Compound & Space group & Theory & Result \\
\hline
ZrPdAl & Cmcm & r2SCAN meta-GGA & electrons per atom (filled shells, Zr 4d) 2.9; band centre from the Fermi level (filled shells, Zr 4d) -2.19 eV; electrons per atom (filled shells, Pd 4d) 9.2; band centre from the Fermi level (filled shells, Pd 4d) -4.19 eV; electrons per atom (filled shells, Al 3p) 2.4; band centre from the Fermi level (filled shells, Al 3p) -3.14 eV \\
Ta₃InO₉ & #11 & r2SCAN meta-GGA & electrons per atom (filled shells, O 2p) 4.9; band centre from the valence band top (filled shells, O 2p) -2.25 eV \\
Pt2Cu5Ga & Pbam & r2SCAN meta-GGA & electrons per atom (filled shells, Ga 4p) 2.5; band centre from the Fermi level (filled shells, Ga 4p) -4.76 eV \\
Zn₄Au₃Mn & #12 & r2SCAN meta-GGA & electrons per atom (filled shells, Mn 3d) 5.6; band centre from the Fermi level (filled shells, Mn 3d) -3.41 eV; electrons per atom (filled shells, Au 5d) 9.8; band centre from the Fermi level (filled shells, Au 5d) -5.12 eV; electrons per atom (filled shells, Zn 3d) 10; band centre from the Fermi level (filled shells, Zn 3d) -7.75 eV \\
Cu₂Ba₂AsP & #187 & r2SCAN meta-GGA & electrons per atom (filled shells, As 4p) 4.7; band centre from the Fermi level (filled shells, As 4p) -2.68 eV; electrons per atom (filled shells, P 3p) 4.7; band centre from the Fermi level (filled shells, P 3p) -2.78 eV \\
AuLa₂Te & #63 & r2SCAN+rVV10 & electrons per atom (filled shells, Te 5s) 1.6; band centre from the Fermi level (filled shells, Te 5s) -12.05 eV; electrons per atom (filled shells, Te 5p) 4.3; band centre from the Fermi level (filled shells, Te 5p) -3.79 eV \\
C₈H₁₈BrNO₂SZn & #2 & r2SCAN+rVV10 & electrons per atom (filled shells, C 2p) 3.1; band centre from the valence band top (filled shells, C 2p) -4.94 eV; electrons per atom (filled shells, O 2p) 4.9; band centre from the valence band top (filled shells, O 2p) -3.53 eV; electrons per atom (filled shells, S 3p) 2.7; band centre from the valence band top (filled shells, S 3p) -4.80 eV \\
Zn₃Pd₂Hf & #99 & r2SCAN meta-GGA & electrons per atom (filled shells, Hf 5d) 3.3; band centre from the Fermi level (filled shells, Hf 5d) -2.33 eV; electrons per atom (filled shells, Pd 4d) 9.5; band centre from the Fermi level (filled shells, Pd 4d) -3.49 eV; electrons per atom (filled shells, Zn 3d) 10; band centre from the Fermi level (filled shells, Zn 3d) -7.55 eV \\
Ga₃PdLa & #107 & r2SCAN meta-GGA & electrons per atom (filled shells, La 5d) 2.1; band centre from the Fermi level (filled shells, La 5d) -2.28 eV; electrons per atom (filled shells, La 4f) 0.2; band centre from the Fermi level (filled shells, La 4f) -1.57 eV; electrons per atom (filled shells, Pd 4d) 9.2; band centre from the Fermi level (filled shells, Pd 4d) -3.49 eV \\
CaSiP2 & P41212 & r2SCAN meta-GGA & electrons per atom (filled shells, Si 3p) 2.5; electrons per atom (filled shells, P 3p) 4.2; band centre from the valence band top (filled shells, P 3p) -2.37 eV \\
Ru₂SmCP & #63 & r2SCAN meta-GGA & electrons per atom (filled shells, Sm 5d) 2.2; electrons per atom (filled shells, Ru 4d) 7.2; band centre from the Fermi level (filled shells, Ru 4d) -3.24 eV; electrons per atom (filled shells, C 2p) 3.0; band centre from the Fermi level (filled shells, C 2p) -4.54 eV; electrons per atom (filled shells, P 3p) 3.5 \\
Co₄La₂Ge₃Sb & #99 & r2SCAN meta-GGA & electrons per atom (filled shells, La 5d) 2.3; band centre from the Fermi level (filled shells, La 5d) -2.67 eV; electrons per atom (filled shells, La 4f) 0.2; band centre from the Fermi level (filled shells, La 4f) -1.82 eV; electrons per atom (filled shells, Co 3d) 7.9; band centre from the Fermi level (filled shells, Co 3d) -1.97 eV \\
AlCuBrCl₃ & #1 & r2SCAN+rVV10 & electrons per atom (filled shells, Cu 3d) 9.9; band centre from the valence band top (filled shells, Cu 3d) -0.39 eV; electrons per atom (filled shells, Al 3p) 1.5; electrons per atom (filled shells, Br 4p) 5.4; band centre from the valence band top (filled shells, Br 4p) -3.35 eV; electrons per atom (filled shells, Cl 3p) 5.5 \\
InPtSr₂O₆ & #14 & r2SCAN meta-GGA & electrons per atom (filled shells, Pt 5d) 7.3; band centre from the Fermi level (filled shells, Pt 5d) -4.28 eV; electrons per atom (filled shells, In 5s) 0.5; band centre from the Fermi level (filled shells, In 5s) -6.09 eV; electrons per atom (filled shells, In 5p) 0.7; band centre from the Fermi level (filled shells, In 5p) -4.02 eV \\
bismuth antimonate & #14 & r2SCAN meta-GGA & electrons per atom (filled shells, Bi 6s) 1.8; band centre from the valence band top (filled shells, Bi 6s) -8.24 eV; electrons per atom (filled shells, Bi 6p) 1.2; band centre from the valence band top (filled shells, Bi 6p) -4.29 eV; electrons per atom (filled shells, Sb 5s) 0.7; band centre from the valence band top (filled shells, Sb 5s) -8.74 eV \\
Pt₂YbSi₂ & #139 & r2SCAN meta-GGA & electrons per atom (filled shells, Si 3p) 2.9; band centre from the Fermi level (filled shells, Si 3p) -4.45 eV \\
Pd6ZnIn & P4/mmm & r2SCAN meta-GGA & electrons per atom (filled shells, Pd 4d) 9.4; band centre from the Fermi level (filled shells, Pd 4d) -2.53 eV; electrons per atom (filled shells, Zn 3d) 10; band centre from the Fermi level (filled shells, Zn 3d) -6.92 eV; electrons per atom (filled shells, In 5s) 1.1; band centre from the Fermi level (filled shells, In 5s) -6.18 eV \\
C₁₅H₁₈O₃ & #5 & r2SCAN+rVV10 & electrons per atom (filled shells, C 2p) 2.7; band centre from the valence band top (filled shells, C 2p) -5.14 eV; electrons per atom (filled shells, H 1s) 0.7; band centre from the valence band top (filled shells, H 1s) -5.52 eV; electrons per atom (filled shells, O 2p) 4.5; band centre from the valence band top (filled shells, O 2p) -4.49 eV \\
Np₃InRb₂O₁₂ & #12 & r2SCAN+U & electrons per atom (filled shells, Rb 4p) 6.0; band centre from the valence band top (filled shells, Rb 4p) -9.54 eV; electrons per atom (filled shells, In 5s) 0.5; band centre from the valence band top (filled shells, In 5s) -5.78 eV; electrons per atom (filled shells, In 5p) 0.6; band centre from the valence band top (filled shells, In 5p) -3.58 eV \\
GaCu₂Ni₂ & #12 & r2SCAN meta-GGA & electrons per atom (filled shells, Ga 4p) 2.7; band centre from the Fermi level (filled shells, Ga 4p) -4.26 eV \\
Rh2CuAl & Fm-3m & r2SCAN meta-GGA & electrons per atom (filled shells, Rh 4d) 8.5; band centre from the Fermi level (filled shells, Rh 4d) -2.41 eV; electrons per atom (filled shells, Cu 3d) 9.7; band centre from the Fermi level (filled shells, Cu 3d) -2.43 eV; electrons per atom (filled shells, Al 3p) 2.1; band centre from the Fermi level (filled shells, Al 3p) -3.67 eV \\
CuNiF4 & Cmmm & r2SCAN+U & electrons per atom (filled shells, Cu 3d) 9.1; band centre from the valence band top (filled shells, Cu 3d) -3.30 eV; electrons per atom (filled shells, Ni 3d) 8.1; band centre from the valence band top (filled shells, Ni 3d) -2.35 eV; electrons per atom (filled shells, F 2p) 5.7; band centre from the valence band top (filled shells, F 2p) -3.77 eV \\
PdGeTe₃ & #12 & r2SCAN+rVV10 & electrons per atom (filled shells, Pd 4d) 9.2; band centre from the valence band top (filled shells, Pd 4d) -2.88 eV; electrons per atom (filled shells, Ge 4s) 1.4; band centre from the valence band top (filled shells, Ge 4s) -9.57 eV; electrons per atom (filled shells, Ge 4p) 2.5; electrons per atom (filled shells, Te 5s) 1.8 \\
MnCdPbF₆ & #163 & r2SCAN+U & electrons per atom (filled shells, Pb 6s) 1.9; band centre from the valence band top (filled shells, Pb 6s) -5.81 eV; electrons per atom (filled shells, Pb 6p) 0.6; band centre from the valence band top (filled shells, Pb 6p) -4.79 eV; electrons per atom (filled shells, Cd 4d) 10; band centre from the valence band top (filled shells, Cd 4d) -7.20 eV \\
Au₃Pd₆Te & #11 & r2SCAN meta-GGA & electrons per atom (filled shells, Te 5p) 3.8; band centre from the Fermi level (filled shells, Te 5p) -5.17 eV \\
GaAg₂BaTe₄ & #121 & r2SCAN+rVV10 & electrons per atom (filled shells, Ga 4p) 2.0; electrons per atom (filled shells, Te 5s) 1.8; band centre from the Fermi level (filled shells, Te 5s) -10.90 eV; electrons per atom (filled shells, Te 5p) 4.7; band centre from the Fermi level (filled shells, Te 5p) -2.26 eV \\
Ag₂MnFe₂P₃O₁₂ & #15 & r2SCAN+U & electrons per atom (filled shells, P 3p) 1.0; band centre from the valence band top (filled shells, P 3p) -6.82 eV; electrons per atom (filled shells, O 2p) 5.1; band centre from the valence band top (filled shells, O 2p) -4.64 eV \\
Pd₃CuO₈ & #12 & r2SCAN+rVV10 & electrons per atom (filled shells, Cu 3d) 8.9; band centre from the valence band top (filled shells, Cu 3d) -3.96 eV; electrons per atom (filled shells, Pd 4d) 7.8; band centre from the valence band top (filled shells, Pd 4d) -3.96 eV; electrons per atom (filled shells, O 2p) 4.7; band centre from the valence band top (filled shells, O 2p) -3.48 eV \\
Bi₂CdCaK₂ & #72 & r2SCAN+rVV10 & electrons per atom (filled shells, K 3p) 6.0; band centre from the valence band top (filled shells, K 3p) -14.61 eV; electrons per atom (filled shells, Cd 4d) 10; band centre from the valence band top (filled shells, Cd 4d) -8.36 eV; electrons per atom (filled shells, Bi 6s) 1.8; band centre from the valence band top (filled shells, Bi 6s) -9.85 eV \\
NiSr & #63 & r2SCAN meta-GGA & electrons per atom (filled shells, Ni 3d) 9.1; band centre from the Fermi level (filled shells, Ni 3d) -1.56 eV \\
AgZrSnS4 & Imma & r2SCAN meta-GGA & electrons per atom (filled shells, Ag 4d) 9.8; band centre from the Fermi level (filled shells, Ag 4d) -3.78 eV; electrons per atom (filled shells, Zr 4d) 2.6; electrons per atom (filled shells, Sn 5s) 1.5; band centre from the Fermi level (filled shells, Sn 5s) -6.85 eV; electrons per atom (filled shells, Sn 5p) 1.8 \\
Mo₃Hf₃As₂P & #189 & r2SCAN meta-GGA & electrons per atom (filled shells, Hf 5d) 3.1; band centre from the Fermi level (filled shells, Hf 5d) -2.79 eV; electrons per atom (filled shells, Mo 4d) 5.5; band centre from the Fermi level (filled shells, Mo 4d) -2.18 eV; electrons per atom (filled shells, As 4s) 1.4; band centre from the Fermi level (filled shells, As 4s) -12.32 eV \\